DFT results

[r2SCAN] InLa3Te2 (space group C2/m, no. 12): formation energy = -1.42 eV atom⁻¹
[r2SCAN] CoMnTi (space group Cmcm, no. 63): formation energy = -0.26 eV atom⁻¹
[optB86b-vdW] m-zirconia: formation energy = -3.65 eV atom⁻¹; vs measured: formation enthalpy = -1100 kJ/mol (monoclinic, 298 K)
[r²SCAN+rVV10] CsNaC8Bi4Se2 (space group C2/m, no. 12): formation energy = -0.23 eV atom⁻¹